crystal, symmetry, method, result, observed
SnV(PO4)2, P21/m, DFT-HSE06, calculated least direct gap 1.41 eV; calculated band gap with spin-orbit coupling 1.41 eV, -
C5H6N2OS, P21/c, DFT-HSE06, calculated least direct gap 3.79 eV; calculated band gap with spin-orbit coupling 3.73 eV, -
NaY2PaSe6, R3, r2SCAN+rVV10, calculated least direct gap 1.96 eV; calculated band gap with spin-orbit coupling 1.75 eV, -
Ag2PtBr6, R-3, DFT-HSE06, calculated least direct gap 2.17 eV; calculated band gap with spin-orbit coupling 2.04 eV; calculated least direct gap with spin-orbit coupling 2.18 eV, -
tetragonal Zn2TiO4, -, DFT-HSE06, calculated least direct gap 4.17 eV, "Zn2TiO4 (cubic inverse spinel, Fd-3m): optical gap 3.56 eV (direct Tauc plot, phase assigned within multiphase powder, diffuse reflectance Tauc plot)"
YAlO3, Cmcm, DFT-HSE06, calculated least direct gap 5.74 eV; calculated band gap with spin-orbit coupling 5.74 eV, -
PuI2Br, Immm, r2SCAN+rVV10, calculated least direct gap 0.88 eV; calculated band gap with spin-orbit coupling 0.65 eV, -
Os4SeS7, R3, DFT-HSE06, calculated least direct gap 0.94 eV; calculated band gap with spin-orbit coupling 0.54 eV, -
Cs2PaSe3, Cmcm, DFT-HSE06, calculated least direct gap 2.04 eV, -
Rb6HgBr8, R-3, r2SCAN+rVV10, calculated least direct gap 2.90 eV; calculated band gap with spin-orbit coupling 2.78 eV, -
Rb2SiS3, C2/m, DFT-HSE06, calculated least direct gap 4.00 eV, -
BiPCl, C2/m, r2SCAN+rVV10, calculated least direct gap 0.97 eV; calculated band gap with spin-orbit coupling 0.10 eV, -
MgAuInSe2, P3m1, r2SCAN+rVV10, calculated least direct gap 1.75 eV, -
Tl2NiNp3O12, C2/m, DFT-HSE06, calculated least direct gap 2.59 eV, -
Bi3TiNbO9, I4mm, DFT-HSE06, calculated least direct gap 3.72 eV; calculated band gap with spin-orbit coupling 2.71 eV; calculated least direct gap with spin-orbit coupling 3.39 eV, "Bi3TiNbO9 (Cmc21): band gap 3.1 eV, band gap 3.1 eV (undoped)"
pyrochlore Hg2Ni2SF6, -, DFT-HSE06, calculated least direct gap 3.16 eV; calculated band gap with spin-orbit coupling 3.13 eV, -